First-principles data

When Ca2LaZn2Si2 (R-3m) is calculated with r²SCAN+rVV10, the EFG V_zz (Ca) is -0.17 ×10²¹ V/m², the Ca-site field-gradient asymmetry parameter is 0.00, the magnitude of the Ca quadrupole coupling constant is 0.166 MHz, the highest nuclear quadrupole resonance frequency of calcium is 0.036 MHz, the EFG V_zz (La) is 2.46 ×10²¹ V/m² and the La-site field-gradient asymmetry parameter is 0.00.
When CaRhIn4 (Pmma) is calculated with r²SCAN, the second-order elastic constant C11 is 118 GPa, the second-order elastic constant C12 is 47.3 GPa, the second-order elastic constant C13 is 42.2 GPa, the second-order elastic constant C22 is 102 GPa, the second-order elastic constant C23 is 53.1 GPa and the second-order elastic constant C33 is 108 GPa.
We ran r²SCAN+rVV10 on Ag3Te2Cl2 (C2/m) and found that its average volume per atom is 24.7 Å3/atom.
We ran r²SCAN on BaScGa2 (P4/mmm) and found that its plasma frequency is 4.52 eV, its v_F,rms is 5.37 ×10⁵ m/s, its ρ·λ is 14.2 ×10⁻¹⁶ Ω m², its minimum plasma frequency is 3.13 eV, its largest principal value of ω_p is 5.08 eV and its ρλ product along the best axis is 11.4 ×10⁻¹⁶ Ω m².
When monoclinic silver monoxide (temp. 600 K) is calculated with r²SCAN, the frequency at 50% cumulative lattice thermal conductivity for 100 nm grains is 90 cm-1 and the frequency at 90% cumulative lattice thermal conductivity for 100 nm grains is 280 cm-1.
We ran r²SCAN+rVV10 on a film of Li (100) [Im-3m] on Co (100) [Fm-3m] and found that its work of separation per unit area is 1.96 J m⁻², its minimum interfacial distance is 2.60 angstrom and its CPD is -1.42 eV.
We ran HSE06 on Pt2TeSe (P4_22_12) and found that its calculated band gap is 0.87 eV.
When Rh2PdSn4 (C2/m) is calculated with r²SCAN (remark: metallic, and in good metals electrons carry most of the heat), the B/G is 2.43, the speed of sound (longitudinal) is 4.16 km s⁻¹, the shear wave velocity is 2.14 km s⁻¹, the Debye velocity is 2.40 km s⁻¹, the Debye temperature is 262 K and the minimum phonon thermal conductivity is 0.63 W/(m·K).